Hf3ZrNb2V2N8 in #1 by r2SCAN meta-GGA => unit cell volume 175.1 Å³, number of formula units Z 1
MgCdZn2SeS3 in #8 by MACE-MPA-0+D3(BJ) (machine-learned potential) => unit cell volume 357.4 Å³, number of atoms in the cell 16
Sc2Y2AlN5 (scandium yttrium aluminum nitride) in #12 by DFT (PBEsol) => conventional cell volume 238.9 Å³, number of formula units Z 2
Ag2CuAlTe4 (silver copper aluminum telluride) in #5 by PET-OMat-S (machine-learned potential) => cell volume 477.2 Å³, number of atoms in the cell 16, volume per atom 29.83 Å³
VMoSSe3 in #156 by rev-vdW-DF2 => conventional cell volume (6 atoms) 117.4 Å³
Ir-Rh-Zn compound IrRh6Zn in #123 by r²SCAN+SOC => unit cell volume 110.1 Å³, number of formula units Z 1
CoSi2 (cobalt silicide) in #139 by SevenNet-l3i5 (machine-learned potential) (remark: doubtful: it relaxed to a cell whose proportions differ from the given one's by over 8%) => cell volume V 68.19 Å³, number of atoms in the cell 6, volume per atom 11.37 Å³
Ge2SbAlSe5 in #156 by rev-vdW-DF2 => unit-cell volume 209.8 Å³, number of formula units Z 1